Computed values

Crystal  Space group  Case  Theory  Remark  Result
cubic Sr$_{2}$Si  -  +1.6% biaxial strain in the (001) plane, other dimensions held  HSE06  -  calculated band gap 0.78 eV
HgBe$_{3}$S$_{2}$Te$_{2}$  P3m1  -  r2SCAN  -  density 4.924 g/cm³; mean distance to the nearest neighbour 2.323 Å; lattice constant a 3.473 Å; lattice constant c 17.66 Å; mean distance from the Be site to its 4 nearest neighbours 2.297 Å
Cr$_{3}$(PO$_{4}$)$_{2}$  P2$_{1}$/c  -  r²SCAN+U  -  mean on site force constant (Cr) 197 N/m; mean on site force constant (P) 989 N/m; mean on site force constant (O) 341 N/m
Ba$_{2}$CdGa$_{7}$  P-4m2  -  r2SCAN  -  energy of formation -0.48 eV/atom
Ge$_{5}$Si$_{11}$  P1  As dopant on a Ge site, site 1a at 0.0 0.87 0.37  r²SCAN with HSE06 band edges  further charges may be stable  transition level above valence band (+1/0) 1.05 eV; transition level below conduction band (+1/0) 0.02 eV
TaCoTe$_{3}$ bilayer  -  -  r²SCAN+rVV10  -  normal stiffness 48.7 GPa/nm; shear stiffness 21.6 GPa/nm; gap between the layers' outermost nuclei 2.644 Å
spinel Yb$_{2}$FeS$_{4}$  -  at 300 K  r2SCAN  -  frequency below which heat is carried (50%) 34 cm-1; frequency below which heat is carried (90%) 83 cm-1
Sc$_{2}$Mg$_{2}$Cu$_{3}$  R-3m  -  r2SCAN  -  mean Bader charge (Sc) 1.48 e; mean Bader charge (Mg) 1.38 e; mean Bader charge (Cu) -1.91 e
Al2O3  R-3c  P migration by the interstitial mechanism, corundum, charge +5  HSE06  r2SCAN's barrier changed by +0.91 eV from the smaller supercell to the larger, so it may not be converged in the cell's size  migration barrier (in all three dimensions) 3.70 eV
Mg$_{2}$CrO$_{4}$  C2/c  -  r²SCAN+U  -  mean Bader charge (Mg) 1.75 e; mean Bader charge (Cr) 2.09 e; mean Bader charge (O) -1.40 e
CaAs$_{2}$  P2$_{1}$/m  -  r2SCAN  -  elastic constant (C11) 89.4 GPa; elastic constant (C12) 35.1 GPa; elastic constant (C13) 24.1 GPa; elastic constant (C22) 121 GPa; elastic constant (C23) 33.3 GPa; elastic constant (C33) 77.3 GPa
CaCoC2  Amm2  -  r2SCAN  -  plasma frequency 0.74 eV; rms Fermi velocity 1.46 ×10⁵ m/s; resistivity times mean free path 151 ×10⁻¹⁶ Ω m²; lowest plasma frequency 0.25 eV; highest plasma frequency 0.94 eV; resistivity times mean free path along best axis 104 ×10⁻¹⁶ Ω m²